## AuBi₂Pd₈ [Imm2, no. 44]
r²SCAN results
ħω_p (intraband, unscreened): 3.64 eV
lowest bare plasma energy over all polarisations: 3.32 eV
localized surface plasmon resonance quality factor −ε1/ε2 at 633 nm: 0.35
solar-weighted absorptance of an optically thick sample: 36 %
T_vis of a 10 nm film: 25 %
width of the hyperbolic region: 0.00 eV

## CuPdRh [P4/nmm, no. 129]
r²SCAN results
incompressibility: 201 GPa